With HSE06 + SOC, we obtain for the junction between InP and InP$_{0.875}$Sb$_{0.125}$, strained to InP (001) an electron barrier from the first layer into the second of -0.0944 eV, a hole barrier from the first layer into the second of -0.365 eV, a computed first layer's gap of 1.38 eV and a computed second layer's gap of 0.925 eV.

With HSE06 + SOC, we obtain for the junction between InP and In$_{0.8125}$Ga$_{0.1875}$As$_{0.75}$P$_{0.25}$, strained to InP (001) an electron barrier from the first layer into the second of -0.323 eV, a hole barrier from the first layer into the second of -0.394 eV, a computed first layer's gap of 1.384 eV and a computed second layer's gap of 0.668 eV.

With HSE06 + SOC, we obtain for the junction between Si and Si$_{0.9375}$Ge$_{0.0625}$, strained to Si (110) an electron barrier from the first layer into the second of 0.0144 eV, a hole barrier from the first layer into the second of -0.0694 eV, a computed first layer's gap of 1.12 eV and a computed second layer's gap of 1.07 eV.

Calculations on the junction between Al$_{0.5}$Ga$_{0.5}$P and AlP, strained to Al$_{0.5}$Ga$_{0.5}$P (001) with HSE06 + SOC yield an electron barrier from the first layer into the second of -0.306 eV, a hole barrier from the first layer into the second of 0.300 eV, a computed first layer's gap of 2.233 eV and a computed second layer's gap of 2.227 eV.

Calculations on the junction between Al$_{0.9375}$Ga$_{0.0625}$As$_{0.3125}$Sb$_{0.6875}$ and In$_{0.0625}$Al$_{0.9375}$As$_{0.0625}$Sb$_{0.9375}$, strained to GaSb (001) with HSE06 + SOC yield an electron barrier from the first layer into the second of 0.168 eV, a hole barrier from the first layer into the second of -0.0945 eV, a computed first layer's gap of 1.36 eV and a computed second layer's gap of 1.43 eV.

Calculations on In0.75Ga0.25As/In0.375Ga0.625As on InP(001) with HSE06 + SOC yield an electron barrier from the first layer into the second of 0.133 eV, a hole barrier from the first layer into the second of 0.021 eV, a computed first layer's gap of 0.448 eV and a computed second layer's gap of 0.602 eV.